Calculated properties

r²SCAN run on ordered Hf0.5Ti0.5O2 [P21, no. 4] finished: cell volume (12 atoms) = 122.8 Å³
r²SCAN+rVV10 run on C17H15NO5 [P-1, no. 2] finished: cell volume (76 atoms) = 687.0 Å³
r²SCAN+D3(BJ) run on Pt2Se3Te [Pm] finished: cell volume (12 atoms) = 262.7 Å³
GGA-PBE run on CoCu [C2/m] finished: cell volume = 91.68 Å³, number of formula units Z = 4
r²SCAN+rVV10 run on indium(I) chloride [Cmcm, no. 63] finished: cell volume (8 atoms) = 225.0 Å³
r²SCAN run on Co2Y2Zn15 [R-3m, no. 166] finished: cell volume (hexagonal axes) = 859.0 Å³, number of formula units Z = 3, volume per atom = 15.07 Å³
GGA-PBE run on K2NiTe2 [Immm, no. 71] finished: cell volume = 321.5 Å³, number of formula units Z = 2
HSE run on copper aluminum disulfide [P3m1, no. 156] finished: cell volume (Z = 1) = 66.33 Å³
r²SCAN run on BaCaSr4 [C2/m, no. 12] finished: cell volume = 676.1 Å³, number of formula units Z = 2
r²SCAN run on BiFI2La [P3m1, no. 156] finished: cell volume = 348.2 Å³, number of atoms in the cell = 10
r²SCAN run on ordered ZnIn2Se3.5S0.5 [R3m, no. 160] finished: cell volume (hexagonal axes, 42 atoms) = 1027 Å³, volume per atom = 24.45 Å³
r²SCAN+rVV10 run on BeHPO4·5H2O [P1, no. 1] finished: cell volume (Z = 1) = 169.4 Å³
LDA run on GeO4Sn [Pnc2, no. 30] finished: cell volume = 123.2 Å³, number of formula units Z = 2
r²SCAN run on Ba12Cl5F19 [P-62m, no. 189] finished: cell volume = 732.2 Å³, number of formula units Z = 1
GGA-PBE run on Gd2PdAu [Fm-3m] finished: cell volume (16 atoms) = 373.6 Å³
r²SCAN+rVV10 run on GeIr [P4/nmm, no. 129] finished: cell volume (4 atoms) = 59.95 Å³